Calculated properties

Compound; Symmetry; Functional; Remark; Result
tetragonal SnGe4Si; #119; DFT-HSE06; -; "cell volume (12 atoms) 290.6 Å³; volume per atom 24.22 Å³"
tetragonal SrAgSeF; #129; DFT-r2SCAN; -; "cell volume V 161.3 Å³; number of formula units Z 2"
Li2GeO3; Cc; DFT-r2SCAN; -; cell volume (24 atoms) 251.9 Å³
cubic NbGaBa2O6; #225; SevenNet-0 (machine-learned potential); -; unit-cell volume (Z = 4) 547.2 Å³
rhombohedral V4C3O; #166; MACE-MPA-0 (machine-learned potential); -; "volume of the conventional unit cell (hexagonal axes, 24 atoms) 238.4 Å³; volume per atom 9.931 Å³"
tetragonal AuAgBa2Te2F2; #115; DFT (LDA); -; "volume of the unit cell 182.1 Å³; number of formula units Z 1"
tetragonal Si5CGe4; #119; HSE03; -; unit-cell volume (Z = 2) 375.7 Å³
tetragonal InRbH4; #119; DFT-PBE; -; volume of the unit cell (Z = 2) 238.3 Å³
B1 InN; -; DFT-PBEsol; doubtful; cell volume (8 atoms) 100.6 Å³
tetragonal NiAgNbTa; #99; AM05; -; cell volume V (Z = 1) 62.51 Å³
ScGeSbSe4; R3m; DFT (LDA); -; cell volume V (hexagonal axes, Z = 3) 488.8 Å³
rhombohedral Al4Os3Ru2Ti; #166; DFT-r2SCAN; -; cell volume (hexagonal axes, Z = 3) 409.5 Å³
BaAgGe; P63/mmc; DFT-r2SCAN; -; "unit-cell volume 173.4 Å³; number of formula units Z 2"
trigonal InScF6; #163; DFT-PBE; -; "unit cell volume 243.5 Å³; number of atoms in the cell 16; volume per atom 15.22 Å³"
hexagonal MgRuO4H2; #176; DFT-r2SCAN; -; "unit-cell volume (48 atoms) 524.2 Å³; volume per atom 10.92 Å³"
orthorhombic PbSi2Ge3; #44; PET-OMat-S (machine-learned potential); -; "volume of the unit cell 304.5 Å³; number of formula units Z 2"